CaRu2Sb2 (space group I4/mmm); r2SCAN; mean atomic volume 22 A^3/atom